Simulation summary

We ran r²SCAN on Cs2K3NaH4Br2 [Amm2] (remark: without LO-TO splitting) and found that its highest optical phonon frequency at Γ is 909 cm-1.

When RhCu [#141] is calculated with SevenNet-l3i5 (machine-learned potential), the wavenumber of the lowest-lying optical phonon at the Brillouin zone centre (negative if imaginary) is 97.88 cm-1.

When Ba2TeH2 [#139] is calculated with SCAN+rVV10, the cell volume per atom is 26.5 Å³/atom.

We ran r²SCAN on Sr3Ce2HfN6 [#12] and found that its mh at 17° to [100] is 1.1 mₑ, its mh* along b is 1.6 mₑ and its hole eff. mass (17° from ab-plane normal) is 2.5 mₑ.

We ran r²SCAN on SrPtF6 [R-3] and found that its E_f is -2.60 eV atom⁻¹.

When Ir3Rh [#221] is calculated with HSE06, the average DOS within approximately ±0.2 eV of the Fermi level is 0.745 states/eV per atom and the Fermi velocity averaged over the Fermi surface is 7.498 10⁵ m/s.

We ran r²SCAN with HSE06 band edges on vanadium on the zinc site in wurtzite zinc oxide (remark: further charges may be stable) and found that its number of unpaired electrons in the +3 charge state is 0.00, its number of unpaired electrons in the +2 charge state is 1 and its number of unpaired electrons in the +1 charge state is 2.

When V2O [#164] (on the lattice of Ti2O) is calculated with PET-MAD-S 1.6 (machine-learned potential) (remark: without LO-TO splitting), the highest optical phonon frequency at Γ is 383 cm-1.

We ran HSE06 with spin–orbit coupling on Sb4Te3 [#166] and found that its undoped a-axis Seebeck coefficient at 300 K is 55 uV/K, its undoped a-axis Seebeck coefficient at 600 K is 50 uV/K and its undoped a-axis Seebeck coefficient at 900 K is 14 uV/K.

When holes in chalcopyrite silver aluminum sulfide is calculated with PBEsol on HSE06 bands with spin–orbit coupling (remark: At their thermal speed the carriers would travel less than 0.5 nm between collisions, so transport in bands, which the calculation assumes, doesn't hold), the all-valley density-of-states mass m_DOS at 300 K is 6.0 mₑ, the effective density of states N_eff at 300 K is 36 ×10¹⁹ per cm³, the calculated Seebeck coefficient S at 300 K and 1 × 10¹⁸ cm⁻³ is 680 uV/K, the modeled maximum power factor at 300 K is 9.8 μW/(cm K²), the high-frequency dielectric constant is 5.10 and the static dielectric constant ε0 is 7.6.

When conduction-band electrons in tetragonal tungsten disilicide is calculated with HSE06 with spin–orbit coupling, the peak relaxation-time-normalized power factor at 300 K is 0.0051 ×10¹⁰ W/(m K² s), the peak relaxation-time-normalized power factor at 600 K is 0.064 ×10¹⁰ W/(m K² s) and the peak relaxation-time-normalized power factor at 900 K is 0.55 ×10¹⁰ W/(m K² s).

We ran r²SCAN with spin–orbit coupling on holes in SrSnS3 [Pnma] (remark: The undoped crystal's own electrons and holes change the coefficient by 10 μV/K or more up to 10¹⁸ per cm³ at 900 K, and the second set's often at heavier doping and lower temperature too. Those values hang on the gap, and on giving electrons and holes the same relaxation time. r2SCAN usually makes a gap too narrow. HSE06 gives these bands a gap of 1.61 eV) and found that its thermoelectric power (TEP) at 600 K with doping of 1e+18 per cubic centimetre is 686 uV/K, its thermoelectric power (TEP) at 600 K with doping of 1e+19 per cubic centimetre is 488 uV/K, its thermoelectric power (TEP) at 600 K with doping of 1e+20 per cubic centimetre is 290 uV/K and its thermoelectric power (TEP) at 600 K with doping of 1e+21 per cubic centimetre is 102 uV/K.

When CsAgIn2I8 [P-3] is calculated with r²SCAN+rVV10, the dNN(In–I) is 2.73 Å, the dNN(Ag–I) is 3.01 Å and the dNN(Cs–I) is 4.24 Å.

When Zn(OH)F (zinc hydroxyfluoride) [#62] (at 300 K) is calculated with r²SCAN, the 3rd-order/2nd-order force ratio in percent for thermal displacements with classical statistics is 22 and the % of heat-carrying phonon scattering from 4ph processes is 11.

We ran HSE06 on B3PAsSb [#156] (at 4 GPa) and found that its computed band gap Eg is 1.04 eV.

When the Ti2VMo2 (0001) surface [#166] (18.0 Å film) is calculated with HSEsol (remark: doubtful: it includes the strain energy of another functional's geometry), the surface energy γ is 2.69 J m⁻².